Task: estimate the r2SCAN result for the 151Eu nuclear gamma resonance (NGR) spectrum of orthorhombic EuPb₄Pd₂Yb (Amm2, orthorhombic).
Answer: isomeric shift of Eu referred to EuF₃ -10.5 mm/s, Eu quadrupole interaction eQV_zz -7.76 mm/s, principal EFG component V_zz at the Eu site -6.18 ×10²¹ V/m² and quadrupole asymmetry parameter for europium 0.49

Q: What does r2SCAN+rVV10 give for the 151Eu nuclear gamma resonance (NGR) spectrum of triclinic C₈H₇EuO₉S (P1̄, triclinic)?
A: The isomeric shift of Eu referred to EuF₃ is 0.7 mm/s.

Q: What does r2SCAN+rVV10 give for the 151Eu nuclear gamma resonance (NGR) spectrum of tetragonal BEuRu (P4/nmm, tetragonal)?
A: The isomeric shift of Eu referred to EuF₃ is -7.1 mm/s, the Eu quadrupole interaction eQV_zz is -13.57 mm/s, the principal EFG component V_zz at the Eu site is -10.8 ×10²¹ V/m² and the quadrupole asymmetry parameter for europium is 0.00.

Q: What does r2SCAN give for the 151Eu Mössbauer spectrum of EuZn2As2 (P-3m1)?
A: The isomeric shift of Eu referred to EuF₃ is -10.9 mm/s, the Eu quadrupole interaction eQV_zz is -0.88 mm/s, the principal EFG component V_zz at the Eu site is -0.70 ×10²¹ V/m² and the quadrupole asymmetry parameter for europium is 0.00.

Q: What does r2SCAN give for the 151Eu nuclear gamma resonance (NGR) spectrum of monoclinic Au₂CeEu (P2₁/m, monoclinic)?
A: The isomeric shift of Eu referred to EuF₃ is -6.4 mm/s, the Eu quadrupole interaction eQV_zz is 9.73 mm/s, the principal EFG component V_zz at the Eu site is 7.74 ×10²¹ V/m² and the quadrupole asymmetry parameter for europium is 0.82.

Q: What does r2SCAN give for the 151Eu nuclear gamma resonance (NGR) spectrum of tetragonal EuN₄Si₂Sr (I4̄, tetragonal)?
A: The isomeric shift of Eu referred to EuF₃ is -11.1 mm/s, the Eu quadrupole interaction eQV_zz is 19.89 mm/s, the principal EFG component V_zz at the Eu site is 15.8 ×10²¹ V/m² and the quadrupole asymmetry parameter for europium is 0.00.